When Au₂K₂RbCsSb₂ (Pm, No. 6) is calculated with DFT (PBEsol) (remark: doubtful), the static k value is 13.6.